monoclinic C4H2N5O6Rb [No. 7] by r²SCAN+rVV10 and r²SCAN (remark: signs depend on the cell's orientation) → piezoelectric stress coefficient (e11) 0.02 C/m², piezoelectric stress coefficient (e12) -0.03 C/m², piezoelectric stress coefficient (e13) -0.17 C/m², piezoelectric stress coefficient (e15) -0.03 C/m², piezoelectric stress coefficient (e24) 0.15 C/m², piezoelectric stress coefficient (e26) -0.04 C/m²
trigonal Au3Ca2In2Pd [No. 156] by DFT (r2SCAN) → states at Fermi level with spin-orbit coupling 0.48 per eV per atom